DFT results

Task: estimate the r2SCAN meta-GGA result for orthorhombic LaFe2PN (space group #63).
Answer: bulk modulus B0 182 GPa

Task: estimate the r2SCAN+rVV10 result for orthorhombic Ba5P4 (space group #64).
Answer: bulk modulus B0 39 GPa